First-principles data

r²SCAN+SOC predicts that hexagonal rubidium antimonide (remark: The undoped crystal's own electrons and holes change the coefficient by 10 μV/K or more up to 10¹⁹ per cm³ at 600 K and up to 10²⁰ at 900 K, and the second set's often at heavier doping and lower temperature too. Those values, of which some even have their sign reversed, hang on the gap, and on giving electrons and holes the same relaxation time. r2SCAN usually makes a gap too narrow. HSE06 gives these bands a gap of 0.59 eV) has an intrinsic electrical conductivity divided by the relaxation time at 300 K of 0.0010 ×10¹⁸ per Ω m s, an intrinsic electrical conductivity divided by the relaxation time at 600 K of 0.19 ×10¹⁸ per Ω m s and an intrinsic electrical conductivity divided by the relaxation time at 900 K of 1.2 ×10¹⁸ per Ω m s. r²SCAN with HSE06 band edges predicts that C on O's site in ZnWO4 in P2/c (site 4g at 0.28 0.39 0.06) (remark: further charges may be stable) has an unpaired-spin count for q = +4 of 0.00, an unpaired-spin count for q = +2 of 0.00, an unpaired-spin count for q = -1 of 1 and an unpaired-spin count for q = -2 of 0.00. r²SCAN+rVV10 gives Fm-3m RbF (100) grown on C2/m Al2O3 (100) an ideal work of separation of 0.64 J/m², a closest atomic contact across the interface of 1.88 Å and an interface dipole of -2.82 eV. SCAN+rVV10 gives AlNiZr in P63/mmc, no. 194 a mean atomic volume of 15.6 Å3/atom. r²SCAN+rVV10 predicts that In(NO3)3·5H2O in C2/c, no. 15 has a ⟨V_Bader⟩(In) of 11.2 Å³, a ⟨V_Bader⟩(N) of 5.7 Å³, a ⟨V_Bader⟩(H) of 1.6 Å³ and a ⟨V_Bader⟩(O) of 15.4 Å³. r²SCAN+rVV10 gives the (001) face of CsC8Te in C2/m, no. 12 a surface formation energy of 0.10 J/m². DFT-PBEsol gives HfSc2N3 in Immm, no. 71 a density of states within about 0.2 eV of the Fermi energy of 0.173 states/eV per atom, a Hill shear modulus of 182.8 GPa, a modulus of elasticity (Hill average) of 436.1 GPa, a Drude plasma energy ħω_p averaged over directions of 5.777 eV, a direction-averaged ρλ of 13.24 10⁻¹⁶ Ω m² and a Poisson's ratio (Voigt–Reuss–Hill average) of 0.193. r²SCAN+U gives Pu3TlBr8 in R-3m, no. 166 a calculated bandgap of 0.00 eV.